Compound, Symmetry, Functional, Result
SrIrAl11, C2/m, DFT (r2SCAN), unscreened plasma energy of free electrons 5.65 eV; least unscreened plasma energy over polarisations 4.29 eV; lowest plasmon 15.59 eV; plasmonic quality −ε1/ε2 at 633 nm 0.56; sunlight absorbed by an opaque piece 25 %; daylight through a 10 nm film 13 %
Sr3Ag2Au4, C2/m, DFT (r2SCAN), unscreened plasma energy of free electrons 4.43 eV; least unscreened plasma energy over polarisations 3.37 eV; lowest plasmon 7.19 eV; plasmonic quality −ε1/ε2 at 633 nm 0.24; sunlight absorbed by an opaque piece 42 %; daylight through a 10 nm film 36 %
PrIr₄B₄, P4₂/n, DFT (r2SCAN), unscreened plasma energy of free electrons 2.44 eV; least unscreened plasma energy over polarisations 1.68 eV; lowest plasmon 19.09 eV; sunlight absorbed by an opaque piece 50 %; daylight through a 10 nm film 23 %; width of hyperbolic range 0.00 eV
Pd₈AgAs₂, C2/m, DFT (r2SCAN), unscreened plasma energy of free electrons 3.97 eV; least unscreened plasma energy over polarisations 3.80 eV; plasmonic quality −ε1/ε2 at 633 nm 0.23; sunlight absorbed by an opaque piece 39 %; daylight through a 10 nm film 26 %; width of hyperbolic range 0.00 eV
SrScB₁₂, P4/mmm, DFT (r2SCAN), unscreened plasma energy of free electrons 3.07 eV; least unscreened plasma energy over polarisations 2.30 eV; lowest plasmon 1.16 eV; width of clear window above plasmon 0.37 eV; sunlight absorbed by an opaque piece 65 %; daylight through a 10 nm film 47 %
TbPdTl, P6̄2m, DFT (r2SCAN), unscreened plasma energy of free electrons 3.58 eV; least unscreened plasma energy over polarisations 2.75 eV; lowest plasmon 11.41 eV; sunlight absorbed by an opaque piece 45 %; daylight through a 10 nm film 24 %; width of hyperbolic range 0.00 eV
La2Co3RuP4, P-4m2, DFT (r2SCAN), unscreened plasma energy of free electrons 3.40 eV; least unscreened plasma energy over polarisations 1.80 eV; lowest plasmon 18.09 eV; sunlight absorbed by an opaque piece 49 %; daylight through a 10 nm film 27 %; width of hyperbolic range 0.00 eV
LaRu₂PdGa₄, R3̄m, DFT (r2SCAN), unscreened plasma energy of free electrons 4.22 eV; least unscreened plasma energy over polarisations 2.42 eV; lowest plasmon 14.72 eV; plasmonic quality −ε1/ε2 at 633 nm 0.11; sunlight absorbed by an opaque piece 43 %; daylight through a 10 nm film 31 %
La₂Rh₃GaGe₄, P4̄m2, DFT (r2SCAN), unscreened plasma energy of free electrons 4.18 eV; least unscreened plasma energy over polarisations 2.50 eV; lowest plasmon 15.22 eV; plasmonic quality −ε1/ε2 at 633 nm 0.17; sunlight absorbed by an opaque piece 43 %; daylight through a 10 nm film 33 %
Ba₂₁Al₄₀, P31m, DFT (r2SCAN), unscreened plasma energy of free electrons 1.26 eV; least unscreened plasma energy over polarisations 0.76 eV; lowest plasmon 10.79 eV; sunlight absorbed by an opaque piece 42 %; daylight through a 10 nm film 21 %; width of hyperbolic range 0.00 eV
La₈Sb₄AsTe₃, R3̄m, r²SCAN+rVV10, unscreened plasma energy of free electrons 3.52 eV; lowest plasmon 1.09 eV; width of clear window above plasmon 0.31 eV; sunlight absorbed by an opaque piece 64 %; daylight through a 10 nm film 45 %; width of hyperbolic range 0.00 eV
La₂Cu₂Ga₃, Cmcm, DFT (r2SCAN), unscreened plasma energy of free electrons 2.71 eV; least unscreened plasma energy over polarisations 2.54 eV; lowest plasmon 12.99 eV; plasmonic quality −ε1/ε2 at 633 nm 0.04; sunlight absorbed by an opaque piece 44 %; daylight through a 10 nm film 25 %
Mg₂RhPd₂Zn₅, P4/mbm, DFT (r2SCAN), unscreened plasma energy of free electrons 4.83 eV; least unscreened plasma energy over polarisations 4.20 eV; lowest plasmon 12.76 eV; plasmonic quality −ε1/ε2 at 633 nm 0.02; sunlight absorbed by an opaque piece 37 %; daylight through a 10 nm film 24 %
TiRh₅Si, P4/mmm, DFT (r2SCAN), unscreened plasma energy of free electrons 4.87 eV; least unscreened plasma energy over polarisations 4.59 eV; lowest plasmon 22.19 eV; sunlight absorbed by an opaque piece 37 %; daylight through a 10 nm film 14 %; width of hyperbolic range 0.00 eV
Ba₃YSe₄, Cmmm, r²SCAN+rVV10, unscreened plasma energy of free electrons 3.07 eV; least unscreened plasma energy over polarisations 2.93 eV; lowest plasmon 1.34 eV; interband onset 0.62 eV; width of clear window above plasmon 1.79 eV; sunlight absorbed by an opaque piece 72 %
ZrCo2B2, I4/mmm, DFT (r2SCAN), unscreened plasma energy of free electrons 5.81 eV; least unscreened plasma energy over polarisations 4.69 eV; lowest plasmon 19.69 eV; plasmonic quality −ε1/ε2 at 633 nm 0.06; sunlight absorbed by an opaque piece 41 %; daylight through a 10 nm film 23 %